First-principles data

r2SCAN+rVV10 predicts that SrZrTe4 (space group Cmcm) has an electrons per atom (filled shells, Zr 4d) of 2.9, a band centre from the Fermi level (filled shells, Zr 4d) of -2.37 eV, an electrons per atom (filled shells, Te 5s) of 1.8, a band centre from the Fermi level (filled shells, Te 5s) of -10.69 eV, an electrons per atom (filled shells, Te 5p) of 4.6 and a band centre from the Fermi level (filled shells, Te 5p) of -2.20 eV.